First-principles data

At the PBEsol+DMFT level, Zn at the Si position in C40 CrSi<sub>2</sub> (substituted fraction x = 1/18) shows a maximum PM-phase persistent d-shell moment of 0.248 Bohr magnetons and a largest unscreened (instantaneous) d-shell local moment of 1.858 Bohr magnetons. At the PBEsol+DMFT level, TiIrCoGe (space group I-4m2) shows a maximum PM-phase persistent d-shell moment of 0.180 Bohr magnetons, a largest unscreened (instantaneous) d-shell local moment of 1.555 Bohr magnetons and a quasiparticle mass renormalisation of 1.264. According to PBEsol+DMFT, NbAs (space group I4<sub>1</sub>md) has a maximum PM-phase persistent d-shell moment of 0.019 Bohr magnetons, a largest unscreened (instantaneous) d-shell local moment of 1.732 Bohr magnetons and a quasiparticle mass renormalisation of 1.091. According to PBEsol+DMFT, NiCu<sub>5</sub> (space group P2/m) has a maximum PM-phase persistent d-shell moment of 0.150 Bohr magnetons, a largest unscreened (instantaneous) d-shell local moment of 0.973 Bohr magnetons and a quasiparticle mass renormalisation of 1.325. At the PBEsol+DMFT level, VNi<sub>3</sub>Se<sub>4</sub> (space group P-42m) shows a maximum PM-phase persistent d-shell moment of 0.266 Bohr magnetons, a largest unscreened (instantaneous) d-shell local moment of 1.891 Bohr magnetons and a quasiparticle mass renormalisation of 1.590. At the PBEsol+DMFT level, SrCuO6I (space group P-31c) (-3% biaxial strain in the (0001) plane, other dimensions held) shows a maximum PM-phase persistent d-shell moment of 1.525 Bohr magnetons and a largest unscreened (instantaneous) d-shell local moment of 1.624 Bohr magnetons. According to PBEsol+DMFT, LaY2Co4Sn2 (space group C2/m) has a maximum PM-phase persistent d-shell moment of 0.460 Bohr magnetons, a largest unscreened (instantaneous) d-shell local moment of 1.496 Bohr magnetons and a quasiparticle mass renormalisation of 1.624.